Calculated properties

| formula | symmetry | method | film's extinction coefficient k at 193 nm | film's refractive index n at 193 nm |
|---|---|---|---|---|
| tetragonal CaIn2Bi | P4/nmm, No. 129 | r2SCAN+rVV10, with independent particles | 1.84 | 0.70 |